First-principles data

With r2SCAN+U+rVV10, we obtain for Mn(OH)3 (Cc) a volume of the unit cell of 206.4 Å³ and a number of formula units Z of 4. Calculations on NbNi6Cu (P-6m2) with r2SCAN yield a volume of the unit cell (Z = 1) of 91.04 Å³ and a volume per atom of 11.38 Å³. With PBEsol, we obtain for Ni6HfGe4 (P-6m2) a conventional cell volume of 141.1 Å³, a number of atoms in the cell of 11 and a volume per atom of 12.83 Å³. Calculations on MgZnO2 (Cm) with SevenNet-0 (machine-learned potential) yield a unit-cell volume of 296.5 Å³ and a number of formula units Z of 6. With r2SCAN, we obtain for YRhPO (P4/nmm) a unit cell volume of 124.6 Å³, a number of atoms in the cell of 8 and a volume per atom of 15.58 Å³. Calculations on Sb4Te3Se3 (P2_1/m) with r2SCAN+rVV10 yield a unit cell volume of 614.8 Å³, a number of formula units Z of 2 and a volume per atom of 30.74 Å³. With r2SCAN, we obtain for CsAc2CuTeSe3 (Cmcm) a cell volume of 1111 Å³ and a number of formula units Z of 4. With r2SCAN, we obtain for TlSe-type InTe a volume of the unit cell (Z = 8) of 533.4 Å³. Calculations on Li2VO2F (C2/m) with PET-OMAD-S (machine-learned potential) yield a unit-cell volume of 197.5 Å³, a number of atoms in the cell of 24 and a volume per atom of 8.231 Å³. With PBEsol, we obtain for IrTe2 (C2/m) a unit cell volume of 424.5 Å³ and a number of atoms in the cell of 18. Calculations on Ti2RuGe2 (P4/mbm) with PBEsol yield a unit cell volume (10 atoms) of 151.0 Å³. With HSE06+D3, we obtain for HfZr5S2Se10 (P1) a conventional cell volume (Z = 1) of 458.8 Å³. Calculations on PdCo3 (P-6m2) with PBE yield a unit cell volume of 48.62 Å³ and a number of formula units Z of 1. Calculations on TiMo (Cmmm) with EAM (force field) (remark: doubtful: it relaxed to a cell whose proportions differ from the given one's by over 8%) yield a cell volume V of 66.07 Å³ and a number of formula units Z of 2. With optB86b-vdW, we obtain for chalcopyrite CdSnAs2 a unit cell volume (16 atoms) of 457.3 Å³. Calculations on Hf4CuGaC2 (P-6m2) with r2SCAN yield a unit cell volume of 126.1 Å³ and a number of atoms in the cell of 8. Calculations on BaZrAl8 (C2/m) with PBEsol yield a cell volume of 408.0 Å³ and a number of formula units Z of 2. With r2SCAN, we obtain for AgGeSiP3 (Cm) a unit-cell volume of 241.3 Å³, a number of formula units Z of 2 and a volume per atom of 20.11 Å³. With CHGNet 0.3.0 (machine-learned potential), we obtain for HfC (P6_3/mmc) a unit-cell volume (Z = 2) of 52.91 Å³ and a volume per atom of 13.23 Å³. With r2SCAN+rVV10, we obtain for PtPbS2Se (C2/m) a conventional cell volume of 500.9 Å³ and a number of atoms in the cell of 20. With r2SCAN, we obtain for Ba3Sn4Ge2 (P3m1) a unit cell volume of 299.9 Å³ and a number of formula units Z of 1. Calculations on Mo5Ge3 (P6_3/mcm) with LAK yield a unit cell volume of 252.8 Å³, a number of atoms in the cell of 16 and a volume per atom of 15.80 Å³. With MACE-MPA-0 (machine-learned potential), we obtain for BaSrHf2S6 (P-6m2) a conventional cell volume of 256.1 Å³ and a number of formula units Z of 1. With LDA, we obtain for MgCdTe2 (P4/mmm) a unit cell volume (4 atoms) of 102.9 Å³ and a volume per atom of 25.73 Å³.